Calculated properties

cubic PtCr3 (space group Pm-3n) | DFT-r2SCAN | chromium 3d occupation number per atom 5.0 | occupied Cr 3d band center relative to the Fermi level -2.09 eV | platinum 5d occupation number per atom 8.9 | occupied Pt 5d band center relative to the Fermi level -4.12 eV
trigonal ZnSiN2 (zinc silicon nitride) (space group P3m1) | LDA+U | electron effective mass m* 0.27 mₑ
tetragonal AuV7 (space group I4/mmm) | DFT-r2SCAN | electronic density of states N(E_F) with SO coupling 0.69 per eV per atom
orthorhombic CrBaTe3 (space group Pbcm) | r2SCAN+rVV10 | bandgap calculated with spin–orbit coupling (SOC) 0.00 eV
orthorhombic Ga3V2Ti (space group Cmmm), uniaxial strain ε = -1.2% along [010] | DFT-PBEsol (remark: without LO-TO splitting) | maximum zone-center phonon frequency (no LO-TO splitting) 313 1/cm
monoclinic ordered AlGeTe0.75S0.25 (space group Pm), at the lattice parameters of Ga4Ge4Te3S | r2SCAN+D3(BJ) | harmonic mean of the directional hole effective masses 0.395 mₑ
Ba4ZrTi3O12 (space group R-3m), electrons | r2SCAN+SOC | thermoelectric power at 300 K and a carrier density of 1e+18 cm⁻³ -465 μV K⁻¹ | thermoelectric power at 300 K and a carrier density of 1e+19 cm⁻³ -271 μV K⁻¹ | thermoelectric power at 300 K and a carrier density of 1e+20 cm⁻³ -108 μV K⁻¹ | thermoelectric power at 300 K and a carrier density of 1e+21 cm⁻³ -50 μV K⁻¹
orthorhombic NiCoZr2 (space group Amm2) | DFT-r2SCAN | net spin moment 0.0 Bohr magnetons per atom
Ga2Al3O8 (space group C2/m) | DFT-r2SCAN | cell volume per atom 10 Å³/atom
triclinic C16H28N6O16U2 (space group P-1) | r2SCAN+rVV10 | shortest N–H bond length 1.02 Å | shortest H–C bond length 1.09 Å | shortest N–O bond length 1.21 Å | shortest C–O bond length 1.25 Å | nearest-neighbour spacing d(O–O) 1.43 Å | shortest U–O bond length 1.79 Å
ScAl7N8 (space group Cm), at 300 K | DFT-r2SCAN | lattice thermal conductivity (k_L) 100 W/m-K | monoisotopic lattice thermal conductivity 100 W/m-K | phonon thermal conductivity for a grain size of 100 nm 38 W/m-K | lattice thermal diffusivity 43 mm²/s | constant-volume heat capacity 2.37 MJ/(m³ K) | heat-capacity-weighted anharmonic linewidth-to-frequency ratio in percent 0.25
tetragonal ordered ZnSe0.2S0.8 (space group I-4m2), point defect Se_Zn, lattice site 4e (0, 0, 0.2), growth environment where the defect forms most readily | r2SCAN with HSE06 band edges | formation energy (charge +2, Fermi level at VBM) 0.94 eV | formation energy (charge +1, Fermi level at VBM) 1.27 eV | formation energy (charge 0, Fermi level at VBM) 2.06 eV | formation energy (charge -1, Fermi level at VBM) 4.16 eV | formation energy (charge -2, Fermi level at VBM) 6.44 eV
triclinic CoMn3 (space group P-1) | DFT-r2SCAN | elastic tensor component C24 -12.7 GPa | elastic tensor component C25 -0.8 GPa | elastic tensor component C26 -35.7 GPa | elastic tensor component C34 -3.9 GPa | elastic tensor component C35 2.5 GPa | elastic tensor component C36 32.3 GPa
Sc3CS2 (space group C2/m) | DFT-r2SCAN | L* 60 | a* value -10 | CIELAB b* (+ yellow, − blue) -5 | C* value in CIELAB color space 11
hexagonal CuK5As2 (space group P63/mmc) | r2SCAN+rVV10 (remark: has imaginary modes) | highest phonon frequency ω_max 287 1/cm
tetragonal Bi2ZnBa7O2 (space group I4/mmm) | r2SCAN+rVV10 | electronic density of states N(E_F) with SO coupling 0.18 per eV per atom
α-gadolinium metaborate, temp. 300 K | DFT-r2SCAN | cubic anharmonicity of the forces at classical thermal amplitudes as a percentage of the harmonic term 12 | % of heat-carrying phonon scattering from 4ph processes 12 | coherences' conductivity κ_C as a percentage of total lattice thermal conductivity 11
Li5PuO5 (space group C2/m) | DFT-r2SCAN | electron effective mass in a direction tilted 6 degrees from the a axis 20 mₑ
triclinic GaSeS (space group P1) | DFT-PBEsol | K_0 27 GPa
hexagonal VTi6Sb2 (space group P-62m) | DFT-r2SCAN | Bader volume averaged over Ti sites 13.3 Å3 | Bader volume averaged over V sites 22.7 Å3 | Bader volume averaged over Sb sites 29.8 Å3
m-zirconium(IV) oxide, uniaxial strain ε = -3.6% along [010] | G0W0+BSE | lowest direct exciton binding energy 0.548 eV | energy of the first bright exciton 5.543 eV | 589 nm refractive index with excitonic contributions included 2.250 [lab value: unstrained ZrO2 (baddeleyite, P21/c): refractive index 2.19 (mineral, biaxial)]
orthorhombic CdCu2SiTe2Se2 (space group Fmm2) | r2SCAN+rVV10 and r2SCAN | Fröhlich electron-phonon coupling parameter for holes 0.369 | hole polaron stabilization energy 8.0 meV | mean polar LO phonon energy 22 meV
EuPd5 (space group P6/mmm) | PBEsol+SOC | net spin moment 1.1 Bohr magnetons per atom
orthorhombic ZnCd2O3 (space group Imm2) | r2SCAN+rVV10 | E_form -1.3 eV per atom